| compound | space group | theory | ΔE<sub>f</sub> [eV atom⁻¹] |
|---|---|---|---|
| La3HfBi5 | P63/mcm | r2SCAN+rVV10 | -0.99 |